Computed values

Formula & Symmetry & System & Method & Remark & Result \\
\hline
Na2HgF5 & P4/mmm & - & DFT-HSE06 & - & formation enthalpy -1.69 eV atom⁻¹ \\
monoclinic Cs₆InAs₃ & #11 & - & r2SCAN+rVV10 & - & elastic modulus c46 -1.2 GPa \\
YPd & Cmcm & - & HSEsol & - & lowest optical-branch frequency at the BZ center (negative for an imaginary mode) 94.29 cm⁻¹ \\
hexagonal NaBeSb & #194 & electrons & HSE06 with spin–orbit coupling & - & S at carrier concentration 1e+18 cm⁻³ and T = 300 K -576 uV/K; S at carrier concentration 1e+19 cm⁻³ and T = 300 K -379 uV/K; S at carrier concentration 1e+20 cm⁻³ and T = 300 K -189 uV/K; S at carrier concentration 1e+21 cm⁻³ and T = 300 K -68 uV/K \\
Tl2VF5 & C2/c & - & r2SCAN+U & - & Curie–Weiss θ -14 K \\
monoclinic Cs₃BS₂O & #6 & - & DD-r2SCANH & - & calculated bandgap energy 4.20 eV \\
CaNiZnAl2 & I4mm & - & DFT-PBEsol & - & volumetric mass density 4.110 g/cm³; nearest-neighbor distance averaged over all atoms 2.523 Å; unit-cell parameter a 4.057 Å; unit cell dimension c 10.71 Å; mean bond length between the Ca site and its 16 nearest neighbours 3.235 Å \\
(100) orthorhombic MnAu₂Sn₆ surface & #71 & thickness t = 9.0 Å & DFT-HSE06 & doubtful: it includes the strain energy of another functional's geometry & specific surface energy 0.60 J/m² \\
monoclinic CaY₂Ni₄Ga₂ & #12 & - & DFT-r2SCAN & - & R(450 nm) 53 %; R(550 nm) 50 %; R(633 nm) 54 %; R(650 nm) 55 % \\
hexagonal Ba₂AlTaO₆ & #194 & - & DFT-r2SCAN & - & V/N 13.1 Å3/atom \\
C15b CaMgNi₄ & - & - & DFT-r2SCAN & - & pressure derivative of the highest mode frequency 6.4 cm-1/GPa; γ_i of the highest-frequency mode 2.62; minimum of −∂ln ω_i/∂ln V over modes with ω_i ≥ 50 cm-1 0.3; bulk modulus (K) 116 GPa \\
F-43m BN(110) on P21/c SrNb2O6(010) & - & - & r2SCAN+rVV10 & - & interfacial work of separation 1.39 J/m²; d_min (film–substrate) 1.46 Å; interface dipole (ID) 1.89 eV \\
monoclinic Tl₂Tb₂HfS₆ & #12 & - & r2SCAN+rVV10 & - & formation enthalpy -1.74 eV atom⁻¹ \\
NaLi2I2Br & Cmc21 & - & r2SCAN+rVV10 & - & electron density-of-states effective mass 0.37 m0; effective density of states in the conduction band at 300 K 5.7e+18 per cm³; energy separation between the two lowest conduction bands 1.29 eV; effective hole mass 2.7 m0; hole density-of-states effective mass 5.1 m0; N_v at 300 K 2.9e+20 per cm³ \\
monoclinic MgHgZn₈Se₆Te₄ & #5 & - & DFT-PBEsol & - & V/N 25.5 Å3/atom \\
hexagonal TmMnGe & #189 & - & DFT-r2SCAN & - & Tm 5d projected DOS at the Fermi level (states/eV per Tm atom) 0.85; Mn 3d projected DOS at the Fermi level (states/eV per Mn atom) 0.89; Ge 4s projected DOS at the Fermi level (states/eV per Ge atom) 0.013; Ge 4p projected DOS at the Fermi level (states/eV per Ge atom) 0.14 \\
RuIrNi4Al2C & P4mm & 1 + 1 superlattice & DFT-PBEsol & - & formation enthalpy -0.34 eV atom⁻¹ \\
BiGeF7 & P21 & - & DFT-r2SCAN & - & high-frequency dielectric constant 2.54; ionic contribution to the dielectric constant 8.68; RI 1.59; optical birefringence 0.016; below-gap reflectance 0.052; electronic contribution to the polarizability 10.2 Å³ per formula unit \\
Ba2AlSbSe5 & Cmc21 & at 300 K & r2SCAN+rVV10 & - & phonon frequency below which 50% of the heat is carried 37 cm⁻¹; phonon frequency below which 90% of the heat is carried 157 cm⁻¹ \\
rhombohedral K₄PbF₆ & #167 & - & r2SCAN shifted to the HSE06 gap & - & optical absorption edge at 1 μm⁻¹ (direct transitions only) 6.21 eV; calculated E_onset − E_g 0.06 eV; optical absorption edge at 10 μm⁻¹ (direct transitions only) 6.22 eV; absorption coefficient at 589 nm from direct transitions 0.00 per μm; photovoltaic efficiency limit of a 0.5 μm film from direct optical transitions 0.0 % \\
tetragonal HgCd₃Te₄ & #115 & - & r2SCAN+rVV10 & - & average Hg vibrational frequency ω_av 58 cm⁻¹; average Cd vibrational frequency ω_av 95 cm⁻¹; average Te vibrational frequency ω_av 108 cm⁻¹ \\
tetragonal Ca₂SiB₂O₇ & #113 & vacant Si site & r2SCAN with HSE06 band edges & further charges may be stable & number of unpaired electrons in the -4 charge state 0.00 \\
kröhnkite-type Na₂Fe(SO₄)₂·2H₂O & - & - & r2SCAN+U & - & electron density-of-states effective mass 23 m0; effective density of states in the conduction band at 300 K 2.8e+21 per cm³; spacing of the two lowest conduction bands in the spin channel of the CBM 0.00 eV; hole density-of-states effective mass 26 m0; N_v at 300 K 3.4e+21 per cm³; energy separation to the next valence band of the same spin 0.00 eV \\
Hf–InAs (110) interface & - & - & r2SCAN with HSE06 band edges & this method failed a lab check: a barrier's change between two contacts on one III–V crystal; this method failed a lab check: a barrier's change between two nitrides or other such compounds on Si or Ge & n-type SBH -0.420 eV; p-type SBH 0.669 eV \\
tetragonal Y₅Ni₂Cu & #140 & - & DFT-r2SCAN & - & Y 4d projected DOS at the Fermi level (states/eV per Y atom) 1.27; Ni 3d projected DOS at the Fermi level (states/eV per Ni atom) 0.38; Cu 3d projected DOS at the Fermi level (states/eV per Cu atom) 0.12 \\
monoclinic CH₂ClHgN₅ & #14 & - & r2SCAN+rVV10 & - & formation enthalpy -0.04 eV atom⁻¹ \\
(001) monoclinic BiAsN surface & #8 & N-terminated, with N, Bi and As beneath, from the bulk band edges & DFT-HSE06 & - & E_vac − E_VBM 3.69 eV \\
orthorhombic BaSbO(BO₃) & #62 & Te substituting for Sb, under the most favorable growth conditions for the defect & r2SCAN with HSE06 band edges & - & formation energy for E_F in the middle of the band gap 1.30 eV \\
trigonal Ta₃Nb₂CN₄ & #156 & - & PET-OMat-S (machine-learned potential) & - & C44 178.7 GPa; Hill-averaged Poisson ratio 0.239; speed of sound (longitudinal, polycrystalline) 7.047 km/s; speed of sound (shear waves, polycrystal) 4.124 km/s; Debye temperature from elastic constants 609.9 K \\
orthorhombic BaSeS₃ & #62 & - & r2SCAN+rVV10 & - & bulk modulus 32 GPa \\
tetragonal PbCdSnBr₆ & #102 & - & r2SCAN+rVV10 & - & V/N 34.2 Å3/atom \\
tetragonal MgLa₂CoAu & #123 & - & MACE-MPA-0 (machine-learned potential) & - & Hill shear modulus 14.63 GPa; Hill Young's modulus E_H 39.42 GPa; C11 62.44 GPa; C12 36.72 GPa; C13 25.02 GPa; C33 89.48 GPa \\